DFT-r2SCAN run on lanthanum cobalt ruthenium arsenide (La2Co3RuAs4) (#115) finished: electrons per atom (filled shells, La 5d) = 2.3, electrons per atom (filled shells, La 4f) = 0.2, band centre from the Fermi level (filled shells, La 4f) = -1.92 eV, electrons per atom (filled shells, Co 3d) = 8.0, band centre from the Fermi level (filled shells, Co 3d) = -1.69 eV, electrons per atom (filled shells, Ru 4d) = 7.5
HSE06+SOC run on As1 Cd1 Ge1 P1 Sn1 (#1) finished: undoped Seebeck coefficient (300 K) = -56 μV/K, undoped Seebeck coefficient (600 K) = -58 μV/K, undoped Seebeck coefficient (900 K) = -48 μV/K
DFT-r2SCAN run on potassium cadmium platinum oxide (K2CdPt2O6) (#12) finished: electron mass (at 18° from [10−1]) = 1.3 m_e, electron mass (along b) = 1.6 m_e, electron mass (at 10° from [101]) = 5.0 m_e
DFT-r2SCAN run on Cs2 S1 Te2 V1 (#12) finished: r2SCAN gap without the coupling = 0.85 eV
r²SCAN shifted to the HSE06 gap run on rubidium actinium plutonium oxide (Rb3Ac2PuO6) (#12) finished: calculated onset above band gap = 0.26 eV, onset of direct absorption at 10 per μm = 5.63 eV, direct absorption at 589 nm = 0.00 per μm, efficiency of an ideal solar cell 0.5 μm thick by direct absorption = 12.6 %
PET-MAD-S 1.6 (machine-learned potential) run on magnesium zinc oxide (Mg4ZnO5) (#87), +1.5% biaxial strain in the (100) plane, other dimensions held finished: energy relative to the unstrained cell = 4.983 meV/atom, mean in-plane stress, positive in tension = 5.494 GPa
r²SCAN+rVV10 run on Cs2VTeSe2 (C2/m) finished: hole mass (along b) = 3.1 m_e, hole mass (along c) = 15 m_e
DFT-r2SCAN run on C8 Hf12 Sb8 Te1 (#160) finished: density = 9.17 g/cm³, cohesive energy = 6.27 eV/atom, states at Fermi level = 0.184 per eV per atom